SevenNet-0 (machine-learned potential) gives SrNbP2O8 [No. 12] a volume of the unit cell (24 atoms) of 339.1 Å³.

r²SCAN predicts that ScVN2 [No. 194] has a volume of the unit cell (8 atoms) of 77.44 Å³ and a volume per atom of 9.680 Å³.

r²SCAN predicts that La5C2Cl9 [No. 2] has a volume of the unit cell (Z = 2) of 799.0 Å³.

PET-OMat-S (machine-learned potential) gives Rb2Au2SeTe [No. 38] a volume of the unit cell (12 atoms) of 466.3 Å³.

r²SCAN gives Nb3WS6 [No. 146] a volume of the unit cell (hexagonal axes, 30 atoms) of 533.0 Å³.

r²SCAN predicts that Sr3Ge2O7 [No. 139] has a volume of the unit cell of 292.6 Å³, a number of atoms in the cell of 24 and a volume per atom of 12.19 Å³.

MACE-MPA-0 (machine-learned potential) gives KBaSnNbO6 [No. 216] a volume of the unit cell (40 atoms) of 559.3 Å³.

r²SCAN gives Cd3HgTe4 [R3m] a volume of the unit cell (hexagonal axes) of 848.2 Å³, a number of formula units Z of 3 and a volume per atom of 35.34 Å³.

r²SCAN gives CaNb2O4 [No. 57] a volume of the unit cell of 352.2 Å³, a number of formula units Z of 4 and a volume per atom of 12.58 Å³.

r²SCAN gives Ru2ZnAl3 [No. 65] a volume of the unit cell (12 atoms) of 162.5 Å³ and a volume per atom of 13.54 Å³.

r2SCAN+rVV10 gives KTbS2 [No. 166] a volume of the unit cell (hexagonal axes, 12 atoms) of 307.6 Å³.

WC predicts that Na3Cl2Br [No. 71] has a volume of the unit cell of 285.5 Å³ and a number of formula units Z of 2.

GGA-PBEsol gives Mg2CdAsP [Pmm2] a volume of the unit cell (Z = 3) of 305.2 Å³.

vdW-DF2 gives PdPb2 [I4/mcm] a volume of the unit cell (12 atoms) of 332.3 Å³.

r²SCAN predicts that BaLa4O6 [No. 12] has a volume of the unit cell (Z = 4) of 788.9 Å³ and a volume per atom of 17.93 Å³.

r²SCAN gives La3Cu4Si4 [No. 71] a volume of the unit cell of 420.6 Å³ and a number of formula units Z of 2.

LAK gives Ta5NbN6 [No. 44] a volume of the unit cell (24 atoms) of 280.1 Å³.

r²SCAN predicts that LiPd2Sb [No. 225] has a volume of the unit cell (16 atoms) of 254.9 Å³.

revPBE predicts that Sn2CGe [R3m] has a volume of the unit cell (hexagonal axes) of 278.4 Å³ and a number of formula units Z of 3.

RPBE predicts that fcc Ru has a volume of the unit cell of 56.13 Å³ and a number of atoms in the cell of 4.

r2SCAN+rVV10 predicts that KBa4C12H8 [P-3m1] has a volume of the unit cell (25 atoms) of 372.8 Å³.

PBE+rVV10L gives Fe6PtNi [No. 123] a volume of the unit cell of 97.94 Å³, a number of atoms in the cell of 8 and a volume per atom of 12.24 Å³.

vdW-DF-cx predicts that TiNiGe [Pnma] has a volume of the unit cell of 165.5 Å³, a number of formula units Z of 4 and a volume per atom of 13.79 Å³.

r2SCAN+rVV10 predicts that cubic ZrO2 [No. 225] has a volume of the unit cell of 131.0 Å³ and a number of atoms in the cell of 12.

r²SCAN gives Dy2AlGe [No. 38] a volume of the unit cell (Z = 2) of 188.3 Å³ and a volume per atom of 23.54 Å³.

r2SCANh gives Ba2ZnAs2 [Ibam] a volume of the unit cell of 614.8 Å³ and a number of atoms in the cell of 20.

r2SCAN+rVV10 predicts that CaN2 [No. 139] has a volume of the unit cell (6 atoms) of 74.88 Å³ and a volume per atom of 12.48 Å³.

r2SCAN+rVV10 predicts that CdNb2O6 [C2/m] has a volume of the unit cell of 237.4 Å³, a number of atoms in the cell of 18 and a volume per atom of 13.19 Å³.

r²SCAN gives Pt2GaGe3 [P-4m2] a volume of the unit cell (6 atoms) of 107.2 Å³.

r2SCAN+rVV10 predicts that Ca4Se3S [No. 123] has a volume of the unit cell of 200.4 Å³ and a number of formula units Z of 1.

GGA-PBEsol gives CaGeCS [No. 25] a volume of the unit cell of 77.83 Å³, a number of atoms in the cell of 4 and a volume per atom of 19.46 Å³.

r²SCAN predicts that CsRbAu2H4 [No. 166] has a volume of the unit cell (hexagonal axes) of 645.4 Å³ and a number of atoms in the cell of 24.